Computed values

Within r²SCAN, PtAsS in P213 is found to have a unit cell volume (12 atoms) of 214.7 Å³.